Computed values

Calculations on CaMnSn (P-62m) with r2SCAN meta-GGA yield a G of 39 GPa and a Young's modulus (Y) of 93 GPa.
With r²SCAN shifted to the HSE06 gap with spin–orbit coupling, we obtain for Cs2BaPbSb2 (#26) a long-wavelength limit of the optical refractive index n∞ of 3.23, an electronic dielectric constant of 10.5, a real refractive index (589 nm) of 3.58, a Δn(λ → ∞) of 0.509, a 589 nm birefringence of 0.476 and an optical absorption edge at 1 μm⁻¹ (direct transitions only) of 0.76 eV.
Calculations on apatite-type Ca5V3O12Cl with r2SCAN meta-GGA yield a ΔE_hull of 0.0 meV/atom, a cohesion energy of 5.96 eV per atom and a density of 3.22 g/cm^3.
With r2SCAN meta-GGA, we obtain for CaGa4O7 (C2/c) a phonon cut-off frequency ν_max of 834 1/cm, a highest zone-centre LO frequency of 834 1/cm, an average phonon frequency of 375 1/cm, a θD (from mean phonon frequency) of 719 K, a largest frequency gap in the phonon band structure of 89 1/cm and an E_ZPE of 69.7 meV/atom.
Calculations on Cs6MoP4 (#186) with r²SCAN+rVV10 yield a Mo–P nearest-neighbor distance of 2.30 Å and a Cs–P nearest-neighbor distance of 3.47 Å.
With r²SCAN with spin–orbit coupling, we obtain for Er2Mo2C3 (#12) (remark: The undoped crystal's own electrons and holes change the coefficient by 10 μV/K or more up to 10²¹ per cm³ at 300 K, up to 10²¹ at 600 K and up to 10²¹ at 900 K, and the second set's often at heavier doping and lower temperature too. Those values, of which some even have their sign reversed, hang on the overlap, and on giving electrons and holes the same relaxation time. r2SCAN can close a real gap) an intrinsic S(300 K) along the σ_max axis of -2 uV/K, an intrinsic S(600 K) along the σ_max axis of -2 uV/K, an intrinsic S(900 K) along the σ_max axis of -2 uV/K, an undoped Seebeck coefficient along the second-best conducting direction at room temperature of -12 uV/K, an undoped Seebeck coefficient along the second-best conducting direction at 600 K of -19 uV/K and an undoped Seebeck coefficient along the second-best conducting direction at 900 K of -20 uV/K.
Calculations on aluminum phosphide (001) contacted by cadmium with r2SCAN meta-GGA yield an areal energy density of the interface of 0.884 J/m2.
With r2SCAN meta-GGA, we obtain for Sc4In2O9 (#165) a pressure derivative of the band gap of 29.2 meV/GPa, a theoretical V(dE_g/dV) of -5.36 eV, a theoretical hydrostatic deformation potential of the lowest direct gap (dE/d ln V) of -5.36 eV and a bulk modulus of elasticity of 184 GPa.
Calculations on La2CuAgAs2O2 (P-4m2) with r2SCAN meta-GGA yield an optical absorption per unit volume of a small spherical particle in water between 400 and 700 nm of 4.9 μm²/μm³ and an optical absorption per unit volume of a small spherical particle in water between 700 and 1350 nm of 15 μm²/μm³.
With r2SCAN meta-GGA, we obtain for the (211) face of HfZrAu4 (#123) an E_surf of 1.56 J/m2.
Calculations on Ca2InVO6 (P21/c) (at 300 K) with r2SCAN meta-GGA yield a cubic-to-harmonic force ratio in percent at classical thermal displacements of 16, a percentage contribution of four-phonon processes to the scattering of heat-carrying phonons of 10 and a 100 × κC/(κP + κC) of 25.
With r2SCAN meta-GGA, we obtain for Ag3Ga (#59) a DOS at EF of 0.31 per eV per atom.
With r2SCAN meta-GGA, we obtain for MnFe2Co3 (P-3m1) an E_form of -0.23 eV per atom.
Calculations on CaMg2Ga2 (#12) with r2SCAN meta-GGA yield a CIE L* of 82, an a* (CIELAB colour) of 0.00, a CIELAB b* of -2 and a C*ab of 2.
With r2SCAN meta-GGA, we obtain for Ba2SrAg3In9 (#42) an average DOS within approximately ±0.4 eV of the Fermi level of 0.411 states/eV per atom.
Calculations on Rb6GeCl8 (#148) with HSE06 hybrid DFT yield a theoretical smallest direct gap of 5.11 eV and a theoretical band gap including spin-orbit coupling of 4.99 eV.